Computed values

Q: What does r²SCAN+rVV10 shifted to the HSE06 gap give for Rb2MgSnSe4 (space group I-42m, #121)?
A: The long-wavelength limit of the optical refractive index n_∞ is 2.23, the high-frequency dielectric constant is 4.99, the refractive index n (λ = 589 nm) is 2.37, the birefringence in the long-wavelength limit is 0.156, the birefringence (λ = 589 nm) is 0.184 and the reciprocal dispersive power is 11.

Q: What does r²SCAN shifted to the HSE06 gap give for NaCuScCl5 (space group C2/c, #15)?
A: The long-wavelength limit of the optical refractive index n_∞ is 1.84, the high-frequency dielectric constant is 3.38, the refractive index n (λ = 589 nm) is 1.91, the birefringence in the long-wavelength limit is 0.084, the birefringence (λ = 589 nm) is 0.118 and the reciprocal dispersive power is 13.

Q: What does r²SCAN shifted to the HSE06 gap + spin-orbit coupling give for MgTiPd2Bi2 (space group I-42d, #122)?
A: The long-wavelength limit of the optical refractive index n_∞ is 5.82, the high-frequency dielectric constant is 33.9, the refractive index n (λ = 589 nm) is 4.04, the birefringence in the long-wavelength limit is 0.207, the birefringence (λ = 589 nm) is 0.011 and the absorption threshold for vertical transitions at α = 1 μm⁻¹ is 0.31 eV.

Q: What does r²SCAN shifted to the HSE06 gap give for CsAgH2 (space group I-42d, #122)?
A: The long-wavelength limit of the optical refractive index n_∞ is 2.13, the high-frequency dielectric constant is 4.54, the refractive index n (λ = 589 nm) is 2.25, the birefringence in the long-wavelength limit is 0.001, the birefringence (λ = 589 nm) is 0.001 and the reciprocal dispersive power is 13.

Task: estimate the r²SCAN shifted to the HSE06 gap result for Co3CrSe4 (space group P-43m).
Answer: long-wavelength limit of the optical refractive index n_∞ 3.78, high-frequency dielectric constant 14.3, refractive index n (λ = 589 nm) 2.71, absorption threshold for vertical transitions at α = 1 μm⁻¹ 0.81 eV, computed excess of the optical onset over the energy gap 0.02 eV and absorption threshold for vertical transitions at α = 10 μm⁻¹ 1.08 eV

Q: What does r²SCAN shifted to the HSE06 gap give for Li2La2O2TeSe (space group P4mm)?
A: The long-wavelength limit of the optical refractive index n_∞ is 2.33, the high-frequency dielectric constant is 5.43, the refractive index n (λ = 589 nm) is 2.45, the birefringence in the long-wavelength limit is 0.064, the birefringence (λ = 589 nm) is 0.078 and the reciprocal dispersive power is 14.

Task: estimate the r²SCAN+rVV10 shifted to the HSE06 gap result for C48H26S2 (space group C2, #5).
Answer: long-wavelength limit of the optical refractive index n_∞ 2.06, high-frequency dielectric constant 4.26, refractive index n (λ = 589 nm) 2.32, birefringence in the long-wavelength limit 0.596, birefringence (λ = 589 nm) 0.963 and absorption threshold for vertical transitions at α = 1 μm⁻¹ 2.71 eV

Task: estimate the r²SCAN+rVV10 shifted to the HSE06 gap result for Rb5Te3 (space group I4/m, #87).
Answer: long-wavelength limit of the optical refractive index n_∞ 2.05, high-frequency dielectric constant 4.22, refractive index n (λ = 589 nm) 2.18, birefringence in the long-wavelength limit 0.189, birefringence (λ = 589 nm) 0.268 and absorption threshold for vertical transitions at α = 1 μm⁻¹ 3.11 eV